First-principles data

HgGaSbS [R3m, no. 160] / HSE06 / conventional cell volume (hexagonal axes): 330.4 Å³ / number of formula units Z: 3 / volume per atom: 27.54 Å³
Ag₇Cd [Fm3̄m, no. 225] / r2SCAN / conventional cell volume (32 atoms): 563.8 Å³
Fe₃RuCoNi₂ [Amm2, no. 38] / r2SCAN / conventional cell volume (28 atoms): 330.1 Å³
LaCo11Al2 [I-42m] / r2SCAN / conventional cell volume: 728.0 Å³ / number of atoms in the cell: 56
Ni₂In₃ [P3̄m1, no. 164] / PBEsol / conventional cell volume (Z = 1): 86.60 Å³
CoPt2Al5 [I4/mmm] / EAM (force field) / conventional cell volume (Z = 2): 239.9 Å³ / volume per atom: 14.99 Å³
Ra₄Ce₃O₁₀ [I4/mmm, no. 139] / r2SCAN / conventional cell volume (34 atoms): 636.8 Å³
CaAlSn5 [R3m] / r2SCAN / conventional cell volume (hexagonal axes): 679.8 Å³ / number of atoms in the cell: 21
GeWO4 [C2/m] / r2SCAN / conventional cell volume: 245.3 Å³ / number of formula units Z: 4
Pd9GaSn2 [I4mm] / r2SCAN / conventional cell volume: 373.7 Å³ / number of atoms in the cell: 24 / volume per atom: 15.57 Å³
Sr₂AlWO₆ [I4/mmm, no. 139] / r2SCAN+U / conventional cell volume: 234.0 Å³ / number of atoms in the cell: 20 / volume per atom: 11.70 Å³
ThTc₂Si₂ [I4/mmm, no. 139] / r2SCAN / conventional cell volume (Z = 2): 177.9 Å³
YPd₆Sb [P4/mmm, no. 123] / PBEsol / conventional cell volume: 129.7 Å³ / number of atoms in the cell: 8 / volume per atom: 16.22 Å³
CaIr₃ [R3̄m, no. 166] / r2SCAN / conventional cell volume (hexagonal axes): 631.8 Å³ / number of formula units Z: 9
K₂Au₂PuTe₄ [C2/m, no. 12] / r2SCAN+rVV10 / conventional cell volume: 552.8 Å³ / number of formula units Z: 2
TbCoSi₂ [Cmcm, no. 63] / PBE / conventional cell volume: 260.0 Å³ / number of formula units Z: 4
YLu₃Cu₄C₄ [Cmmm, no. 65] / r2SCAN / conventional cell volume (Z = 4): 721.9 Å³
gray antimony (Sb) / PBE / conventional cell volume (hexagonal axes): 190.9 Å³ / number of atoms in the cell: 6 / volume per atom: 31.81 Å³
SrNiH₄ [Cmcm, no. 63] / r2SCAN / conventional cell volume (Z = 4): 234.2 Å³ / volume per atom: 9.760 Å³
AuZn [R3̄m, no. 166] / PBEsol / conventional cell volume (hexagonal axes, Z = 3): 93.63 Å³
NaPrF₄ [P1, no. 1] / r2SCAN+rVV10 / conventional cell volume (18 atoms): 238.7 Å³
LaMn2Ge2 [I4/mmm] / r2SCAN / conventional cell volume: 197.5 Å³ / number of atoms in the cell: 10
PtAu₃ [C2/m, no. 12] / HSE06 / conventional cell volume: 135.2 Å³ / number of formula units Z: 2
C₃H₇NO₂ [P1̄, no. 2] / rVV10 (remark: doubtful: two programs disagree under rVV10) / conventional cell volume: 231.8 Å³ / number of atoms in the cell: 26
Ca₂PtN₂ [I4/mmm, no. 139] / r2SCAN / conventional cell volume: 160.5 Å³ / number of atoms in the cell: 10 / volume per atom: 16.05 Å³
Al8P7Sb [Cm] / GFN1-xTB (tight binding) / conventional cell volume: 697.0 Å³ / number of formula units Z: 2
KBiTe2 [R-3m] / HSE06 / conventional cell volume (hexagonal axes, 12 atoms): 443.2 Å³
Y3GaN [Pm-3m] / PBEsol / conventional cell volume (5 atoms): 103.4 Å³
Sr₃CdO₄ [Pm3̄m, no. 221] / HSE06 / conventional cell volume: 128.6 Å³ / number of atoms in the cell: 8
ZnCdGa₄O₈ [F4̄3m, no. 216] / GFN1-xTB (tight binding) / conventional cell volume (56 atoms): 665.6 Å³
PbMg(CO₃)₂ [R3̄, no. 148] / r2SCAN+rVV10 / conventional cell volume (hexagonal axes, 30 atoms): 343.8 Å³
MgEuLaCu11 [Pmc21] / PBE+U / conventional cell volume: 446.6 Å³ / number of atoms in the cell: 28 / volume per atom: 15.95 Å³